Simulation summary

Crystal	Symmetry	System	Method	Largest P–ligand distance in the first coordination shell [Å]	Strain along the (001) plane normal [%]
Nb4AsP3	C2	-1.5% biaxial strain in the (001) plane	r²SCAN	2.582	0.658